{"compound": "YSc5N4", "space_group": "C2/m", "method": "r2SCAN meta-GGA", "density of states within about 0.4 eV of the Fermi level [states/eV per atom]": 0.358, "highest zone-centre vibration of the computed cell [cm⁻¹]": 562.2, "energy of mixing from Sc3N2 and Y3N2 in the P-3m1 structure [meV/atom]": 35.60}
{"compound": "PaGeMoO6", "space_group": "P-31c", "method": "r2SCAN+U", "energy above hull [meV/atom]": 147, "density [g/cm³]": 7.60, "formation energy with spin-orbit coupling [eV/atom]": -2.576}
{"compound": "Cd3Mn2Te5", "space_group": "I-4m2", "system": "evaluated at temperature T = 300 K", "method": "r2SCAN+rVV10", "median free path (heat carriers) [nm]": 130, "median speed (heat carriers) [km/s]": 1.6, "median lifetime (heat carriers) [ps]": 86}
{"compound": "AuAg4CuSn4", "space_group": "Pm", "system": "(001)-plane biaxial strain: -2%", "method": "GGA-PBEsol", "remark": "doubtful", "density of states within about 0.2 eV of the Fermi level [states/eV per atom]": 0.331}
{"compound": "(001) Pt9In2Bi surface", "space_group": "P4/mmm", "method": "r2SCAN meta-GGA", "surface energy [J/m²]": 1.16}
{"compound": "Ti3VIn2", "space_group": "P4/mmm", "system": "at 10 GPa", "method": "HSE06 hybrid DFT", "lowest optical phonon at the zone centre (negative if imaginary) [cm⁻¹]": 98.16}
{"compound": "La10Ge3Se7", "space_group": "C2/m", "method": "r2SCAN+rVV10", "resistivity times mean free path along worst axis [×10⁻¹⁶ Ω m²]": 29.5}
{"compound": "Ba2WO5", "space_group": "Pnma", "system": "neutral missing oxygen atom (v_O), 4a site (0, 0, 0), O-rich conditions", "method": "r2SCAN meta-GGA", "unrelaxed formation energy [eV]": 6.07, "change of net moment [μB]": 0.0}
{"compound": "Mg2CrV3S8", "space_group": "R-3m", "method": "r2SCAN meta-GGA", "Curie temperature [K]": 101, "mean field temperature [K]": 174, "Curie Weiss temperature [K]": 169, "magnon bandwidth [meV]": 64, "spin wave stiffness [meV Å²]": 57, "exchange stiffness [pJ/m]": 0.76}
{"compound": "BaCa4Ag5", "space_group": "P4/mmm", "method": "r2SCAN meta-GGA", "states at the Fermi level [per eV per atom]": 0.72}
{"compound": "TmOI", "space_group": "P4/nmm", "system": "tellurium-on-iodine substitution (Te_I)", "method": "HSE06 hybrid DFT", "remark": "4f levels left out", "transition level above valence band (0/-1) [eV]": 1.31, "transition level below conduction band (0/-1) [eV]": 2.96}
{"compound": "Sc4C3", "space_group": "I-43d", "system": "no spin", "method": "r2SCAN meta-GGA", "density [g/cm³]": 3.84, "cohesive energy [eV/atom]": 6.21}
{"compound": "Hf2TiNi2Pd2As4", "space_group": "Pm", "system": "evaluated at temperature T = 300 K", "method": "r2SCAN meta-GGA", "remark": "metallic, and in good metals electrons carry most of the heat; the lattice part leaves out scattering by electrons, so may be too high", "lattice thermal conductivity within one 100 nm grain (a) [W/(m K)]": 2.1, "lattice thermal conductivity within one 100 nm grain (b) [W/(m K)]": 3.1, "lattice thermal conductivity within one 100 nm grain (c) [W/(m K)]": 2.6}
{"compound": "LaYHfO5", "space_group": "P212121", "system": "spin polarization neglected", "method": "r2SCAN+rVV10", "computed least direct gap [eV]": 4.72}
{"compound": "ordered Mg1.5Zn0.5Au", "space_group": "P4/mmm", "system": "neutral missing magnesium atom (v_Mg) (next to 4 Au, 6 Mg and 4 Zn), pure-element reservoirs, 24-atom supercell", "method": "BEEF-vdW", "remark": "doubtful", "formation energy [eV]": 1.05}
{"compound": "KPaS2", "space_group": "R-3m", "method": "r2SCAN+rVV10", "plasma frequency [eV]": 1.25, "rms Fermi velocity [×10⁵ m/s]": 1.79, "resistivity times mean free path [×10⁻¹⁶ Ω m²]": 58.1, "lowest plasma frequency [eV]": 0.22, "highest plasma frequency [eV]": 1.53, "resistivity times mean free path along best axis [×10⁻¹⁶ Ω m²]": 39.2}